Simulation summary

crystal & symmetry & functional & remark & result \\
\hline
CsLaS$_{2}$ & R-3m, #166 & MACE-MPA-0 (machine-learned potential) & - & volume of the conventional unit cell (hexagonal axes, 12 atoms) 397.8 Å³ \\
wurtzite TeZn & - & r²SCAN+rVV10 & - & volume of the conventional unit cell (Z = 2) 112.5 Å³ \\
GaIn$_{2}$Sb$_{3}$ & P3m1, #156 & PBE+D4 & - & volume of the conventional unit cell 199.0 Å³; number of formula units Z 1 \\
KBaBi & F-43m & CAM-B3LYP & - & volume of the conventional unit cell (12 atoms) 588.8 Å³ \\
rock-salt InN & - & GGA-PBEsol & - & volume of the conventional unit cell (Z = 4) 100.8 Å³; volume per atom 12.60 Å³ \\
monoclinic GaTe & C2/m & r²SCAN+rVV10 & - & volume of the conventional unit cell 730.8 Å³; number of formula units Z 12 \\
AgAu$_{2}$Ca$_{3}$PSb$_{2}$ & Pm, #6 & GGA-PBEsol & - & volume of the conventional unit cell (9 atoms) 197.9 Å³ \\
fluorite-type H$_{2}$La & Fm-3m, #225 & LDA & - & volume of the conventional unit cell 171.8 Å³; number of atoms in the cell 12; volume per atom 14.32 Å³ \\
Ba$_{2}$O$_{3}$Pd & Immm, #71 & r²SCAN & - & volume of the conventional unit cell 210.1 Å³; number of atoms in the cell 12; volume per atom 17.51 Å³ \\
PbS & I4/mmm & LDA & - & volume of the conventional unit cell 98.06 Å³; number of formula units Z 2 \\
PbRuSiY & P2$_{1}$/m, #11 & r²SCAN+rVV10 & - & volume of the conventional unit cell (Z = 2) 165.5 Å³ \\
Se$_{4}$Ti$_{3}$ & P6$_{3}$/m, #176 & r²SCAN & - & volume of the conventional unit cell 305.3 Å³; number of atoms in the cell 14 \\
C$_{4}$CrHf$_{2}$Ti & C2/m, #12 & r²SCAN & - & volume of the conventional unit cell 176.1 Å³; number of atoms in the cell 16; volume per atom 11.01 Å³ \\
Al$_{2}$Mo$_{3}$V$_{6}$Zn & Immm, #71 & r²SCAN & - & volume of the conventional unit cell (Z = 2) 337.4 Å³ \\
BiGa$_{5}$P$_{4}$ & P-3m1, #164 & r²SCAN+rVV10 & - & volume of the conventional unit cell 201.6 Å³; number of atoms in the cell 10; volume per atom 20.16 Å³ \\
AlCu$_{3}$F$_{12}$K$_{3}$ & R-3m, #166 & r²SCAN+rVV10 & - & volume of the conventional unit cell (hexagonal axes) 1002 Å³; number of formula units Z 3 \\
AlCuO$_{4}$Sr$_{2}$ & P4/mmm, #123 & r²SCAN+rVV10 & - & volume of the conventional unit cell (8 atoms) 107.8 Å³; volume per atom 13.48 Å³ \\
Al$_{3}$Au & Pm-3m, #221 & EAM (force field) & - & volume of the conventional unit cell 67.28 Å³; number of atoms in the cell 4; volume per atom 16.82 Å³ \\
GeSi & P3m1, #156 & HSE & - & volume of the conventional unit cell (10 atoms) 213.7 Å³; volume per atom 21.37 Å³ \\
CoFeMgSc$_{3}$ & I4/mmm, #139 & HSE & doubtful: the cells may be in different spin or electronic states, so their differences needn't come from the stated change & volume of the conventional unit cell (Z = 4) 427.1 Å³ \\
ZrGaSi2 & Pmma & r²SCAN & - & volume of the conventional unit cell 1386 Å³; number of formula units Z 20; volume per atom 17.32 Å³ \\
Al$_{2}$ClN & Pmn2$_{1}$, #31 & LDA & - & volume of the conventional unit cell (Z = 2) 129.1 Å³ \\
B$_{2}$BeO$_{4}$ & I-4, #82 & r²SCAN & - & volume of the conventional unit cell 96.74 Å³; number of formula units Z 2 \\
BaAl2GeO6 & R-3 & SevenNet-l3i5 (machine-learned potential) & - & volume of the conventional unit cell (hexagonal axes, 30 atoms) 410.2 Å³ \\